Computed values

Within SevenNet-l3i5 (machine-learned potential), GeW₅ [Cmmm] is found to have a unit cell volume of 191.2 Å³, a number of formula units Z of 2 and a volume per atom of 15.94 Å³.